Crystal & Space group & Method & Result \\
\hline
Hf5Si3 & P63/mcm & r²SCAN & average Bader charge of Hf 1.16 e; average Bader charge of Si -1.94 e \\
orthorhombic Mn$_{23}$SbO$_{48}$ & Cmmm, orthorhombic & r2SCAN+U & shear modulus μ 119 GPa; tensile modulus 307 GPa \\